At the HSE06+BSE level, Mg3Nb2O8 (C2/m) (uniaxial strain ∥ [100]: -1%) shows a binding energy of the lowest Q = 0 exciton of 1.687 eV, a lowest bright exciton energy of 4.707 eV, an optical absorption threshold at 10 per micron of 5.257 eV, an optical reflectivity at a wavelength of 589 nm of 10.69 % and a RI at 589 nm of 1.972.
At the DFT-r2SCAN level, Zr2ON2 (P1) shows a zirconium 4d occupation number per atom of 1.9, a Zr 4d-band center vs. VBM (occupied states) of -3.14 eV, an oxygen 2p occupation number per atom of 5.0, an O 2p-band center vs. VBM (occupied states) of -3.81 eV, a nitrogen 2p occupation number per atom of 4.2 and a N 2p-band center vs. VBM (occupied states) of -2.08 eV.